First-principles data

With r²SCAN, we obtain for orthorhombic ErFe₅P₃ in Pnma a volume of 13.1 Å^3/atom.
Calculations on hexagonal ScCoAl in P6̄2m with r²SCAN yield an unscreened Drude ħω_p of 2.41 eV, a minimum unscreened plasma energy over polarizations of 2.00 eV, a lowest plasmon energy of 15.16 eV, a solar energy absorption of an opaque layer of 40 %, a VLT (10 nm film) of 18 % and a width of the hyperbolic region of 0.00 eV.
Calculations on rhombohedral HfNbC₂ in R3̄m with r²SCAN yield a CIE 1976 lightness of 61, an a* value of 3, a b* value of -11 and a CIE 1976 a,b chroma of 12.
Calculations on Tb on AlN(000-1) with r²SCAN with HSE06 band edges (remark: this method failed its lab check; 4f levels left out) yield an n-SBH of 2.22 eV and a p-SBH of 3.38 eV.
Calculations on cubic Li₆ZnF₈ in Fm3̄m with r²SCAN yield a splitting of the top two valence bands of 0.00 eV.
Calculations on Ag6CuSe4 in I-42m with r²SCAN yield an unscreened Drude ħω_p of 3.05 eV, a minimum unscreened plasma energy over polarizations of 0.78 eV, a lowest plasmon energy of 13.39 eV, a solar energy absorption of an opaque layer of 64 %, a VLT (10 nm film) of 48 % and a width of the hyperbolic region of 0.62 eV.
Calculations on a N_Se center in monoclinic InSbSe in Pm (Wyckoff position 1a (0.6, 0, 0.86)) with r²SCAN+rVV10 with HSE06 band edges yield an unpaired electron count at charge 0 of 1 and an unpaired electron count at charge -1 of 0.00.
With r²SCAN, we obtain for Ca2Pd2Ge in Fdd2 an electronic DOS at the Fermi energy of 0.23 per eV per atom.
With phonons alone in r²SCAN, at 300 K, we obtain for orthorhombic Zr₅Si₂As₂ in Cmce an electron MFP at 300 K from r²SCAN of 7.9 nm.
With r²SCAN, we obtain for tetragonal CaRh₂Al₂ in P4/nmm a width of the hyperbolic region of 0.00 eV and a mean imaginary dielectric constant ε₂ due to interband transitions at wavelengths of 800 to 2500 nm of 45.
With r²SCAN, we obtain for the (100) surface of LaCoAl4 in Pmma (ending in half a plane of Al over Al and Al) a WF of 4.36 eV.
With r²SCAN+rVV10, we obtain for I4/mcm Zr2Si(001) on Pnma Pd3B(110) a work of separation per unit area of 4.24 J m-2, a d_min (film–substrate) of 2.45 Å and a work function difference (Zr₂Si minus Pd₃B) of -0.94 eV.
With TM, we obtain for tetragonal ordered Sc₂TiMg₀.₅Zn₀.₅N in I4/mmm an average DOS within approximately ±0.4 eV of the Fermi level of 0.650 states/eV per atom.
Calculations on tetragonal GaB₂N₂P in I4̄m2 with GGA-PBEsol (remark: without LO-TO splitting) yield a highest optical phonon frequency at Γ of 926 1/cm.
With r²SCAN, we obtain for a V_In× center in cubic Ba₃Zn₅In₂O₁₁ in F4̄3m (In-rich limit) an unrelaxed defect formation energy of 9.95 eV.
With r²SCAN+rVV10, we obtain for monoclinic Tl₂Au₂UTe₄ in C2/m a VB1–VB2 splitting in the spin channel of the VBM of 0.04 eV.
Calculations on monoclinic Co₂(OH)₃Cl in C2/m with r²SCAN+U yield a Co rms displacement from equilibrium along a, ⟨u_a²⟩^(1/2), at 298 K of 0.096 Å, a square root of the b-axis mean-square displacement of Co at 298 K of 0.095 Å, a u_rms,∥c(Co, 298 K) of 0.096 Å, an O rms displacement from equilibrium along a, ⟨u_a²⟩^(1/2), at 298 K of 0.102 Å, a square root of the b-axis mean-square displacement of O at 298 K of 0.097 Å and a u_rms,∥c(O, 298 K) of 0.101 Å.
Calculations on Ba2HfTaO6 in P4/mmm (-2% biaxial strain in the (110) plane) with r²SCAN yield an out-of-plane strain normal to (110) of 1.329 %.
With r²SCAN, we obtain for CdGeO₃ ilmenite in R3̄ a calculated E_gap of 2.31 eV.
Calculations on triclinic C₈H₁₈Cu₃N₁₂O₆S₂ in P1̄ with r²SCAN+rVV10 yield a volume of 10.8 Å^3/atom.
Calculations on ScGe in I41/amd with r²SCAN yield an intrinsic resistivity at 300 K of 59.0 micro-ohm cm.
With r²SCAN+rVV10 with HSE06 band edges, we obtain for a Hᵢ center in orthorhombic Au₂O(SeO₃)₂ in Pba2 a transition level ε(1+/0) measured from the VBM of 2.06 eV, a transition level ε(1+/0) measured down from the CBM of 0.94 eV, a transition level ε(0/1−) measured from the VBM of 2.59 eV and a transition level ε(0/1−) measured down from the CBM of 0.40 eV.
Calculations on CuAgIn2S3Te in Cm with HSE yield a mean In-site bond distance (CN = 3) of 2.503 Å.
With r²SCAN+U+rVV10, we obtain for trigonal Pb₂NiF₆ in P3̄m1 a calculated E_gap of 4.41 eV.
Calculations on tetragonal ordered HgGe₀.₅Si₀.₅As₂ in I4̄2m with r²SCAN yield an E_f of 0.05 eV/atom.
Calculations on tetragonal V₂WFe in P4/mmm with r²SCAN yield a magnetization M of 0.16 μB per atom.
With r²SCAN, we obtain for cubic CrMnPtZn in F4̄3m an ε2^inter(0.5 eV) of 38, an ε2^inter(0.75 eV) of 22, an ε2^inter(1 eV) of 20, an ε2^inter(1.25 eV) of 16, an ε2^inter(1.5 eV) of 15 and an ε2^inter(2 eV) of 15.
With r²SCAN+rVV10, we obtain for triclinic C₂₀H₁₃IO₂S in P1̄ an electron effective mass at 11° from the b axis of 2.0 m_0, an electron effective mass at 24° from [101̄] of 6.4 m_0 and an electron effective mass in a direction tilted 18 degrees from the perpendicular to the ab plane of 12 m_0.
Calculations on a V_O center in tetragonal SrAu₂O₄ in I4₁/a (reservoirs: phases into which the host would decompose) with r²SCAN with HSE06 band edges yield a charge-state 0 formation energy (EF at the VB maximum) of 1.34 eV, a charge-state -1 formation energy (EF at the VB maximum) of 3.81 eV and a charge-state -2 formation energy (EF at the VB maximum) of 6.93 eV.
Calculations on trigonal Ta₂NbB₆ in P3̄m1 with r²SCAN yield a crystal density of 9.80 g cm⁻³, a formation energy with respect to competing phases of 56 meV per atom, a cohesion energy of 7.31 eV/atom and a Fermi-level density of states of 0.10 per eV per atom.
Calculations on rhombohedral ordered Cs₀.₅K₀.₅VCl₄ in R3̄ with r²SCAN+U+rVV10 yield a volume of 30.5 Å^3/atom.
With r²SCAN+U, we obtain for LaMo2O6 in P21 a crystal density of 5.64 g cm⁻³ and a formation energy with respect to competing phases of 71 meV per atom.